[hybrid DFT (HSE06)] orthorhombic Ta2AuAl (Immm, orthorhombic): near-Fermi-level density of states (DOS, window half-width ≈ 0.4 eV) = 0.434 states/eV per atom
[TASK] trigonal GaGeO3 (P-31m, trigonal): calculated difference between the minimum direct gap and the fundamental gap with the TASK functional = 0.00 eV
[r²SCAN shifted to the HSE06 gap] monoclinic Sr2YAgS4 (P2/m, monoclinic): calculated E_onset − Eg = 1.18 eV, lowest photon energy with direct absorption coefficient α_dir ≥ 10 μm⁻¹ = 3.82 eV, absorption coefficient at 589 nm from direct transitions = 0.00 per μm, limiting efficiency of a 0.5-micrometre-thick solar cell based on the direct absorption spectrum = 3.1 %
[r²SCAN shifted to the HSE06 gap] trigonal Tl3Ag(SeO4)2 (P-3m1, trigonal): long-wavelength index of refraction = 1.99, electronic contribution to the dielectric constant = 3.96, refractive index at 589 nm = 2.04, optical anisotropy Δn in the long-wavelength limit = 0.053, 589 nm birefringence = 0.063, Abbe no. = 26
[HSE06 + SOC] trigonal W2MoSe4S2 (P3m1, trigonal), n-type conduction: Seebeck coefficient S at room temperature and doping concentration 1e+18 cm⁻³ = -444 μV/K, Seebeck coefficient S at room temperature and doping concentration 1e+19 cm⁻³ = -249 μV/K, Seebeck coefficient S at room temperature and doping concentration 1e+20 cm⁻³ = -72 μV/K
[DD-r²SCANH with spin-orbit coupling] rhombohedral Tl6Ti2O7 (R-3, rhombohedral): excess of the smallest direct bandgap over the fundamental bandgap at the DD-r2SCANH level = 0.17 eV
[DFT (r2SCAN)] monoclinic Rh3PdB2 (C2/m, monoclinic): unscreened Drude ħω_p = 3.88 eV, smallest principal value of unscreened ħω_p = 3.54 eV, lowest plasmon frequency = 19.81 eV, plasmonic quality factor −ε1/ε2 at 633 nm = 0.39, solar absorptance αs (opaque) = 37 %, daylight transmittance of a 10 nm film = 27 %
[DD-r²SCANH with spin-orbit coupling] monoclinic ZnBeSi2N4 (Pc, monoclinic): excess of the smallest direct bandgap over the fundamental bandgap at the DD-r2SCANH level = 0.08 eV